Within r2SCAN, Sc4RhAl [F-43m, no. 216] is found to have a real dielectric function ε_1(633 nm) of 1.4 and an imaginary dielectric function ε_2(633 nm) of 20.
Sr2Ag3Zn4Al [P-4m2, no. 115] was studied in r2SCAN, where its real dielectric function ε_1(633 nm) equals -18 and its imaginary dielectric function ε_2(633 nm) equals 14.